{"compound": "orthorhombic La4O4Se3", "space_group": "Amm2", "system": "O and Se on each other's sites, charge: 0", "method": "r²SCAN", "remark": "ends as another defect, in which an exchanged atom lies far from the site that it was given", "formation energy of a pair of neighbouring anti-site defects [eV]": 3.66}
{"compound": "orthorhombic SrCu2O3", "space_group": "Cmmm", "system": "Cu and Sr on each other's sites, charge: 0", "method": "r²SCAN", "remark": "ends as another defect, in which an exchanged atom lies far from the site that it was given", "formation energy of a pair of neighbouring anti-site defects [eV]": 2.66}
{"compound": "Ti3Sn", "space_group": "Cmcm", "system": "Sn and Ti on each other's sites, charge: 0", "method": "r²SCAN", "formation energy of a pair of neighbouring anti-site defects [eV]": 1.62}
{"compound": "boron carbide (B13C2)", "system": "B and C on each other's sites, charge: 0", "method": "r²SCAN", "formation energy of a pair of neighbouring anti-site defects [eV]": 0.45}
{"compound": "orthorhombic PtSi", "system": "Pt and Si on each other's sites, charge: 0", "method": "r²SCAN", "formation energy of a pair of neighbouring anti-site defects [eV]": 2.30}
{"compound": "4H-SnS2", "system": "S and Sn on each other's sites, charge: 0", "method": "r²SCAN+rVV10", "remark": "ends as another defect, in which an exchanged atom lies far from the site that it was given", "formation energy of a pair of neighbouring anti-site defects [eV]": 4.04}
{"compound": "orthorhombic Ca2Ge", "system": "Ca and Ge on each other's sites, charge: 0", "method": "r²SCAN", "formation energy of a pair of neighbouring anti-site defects [eV]": 5.07}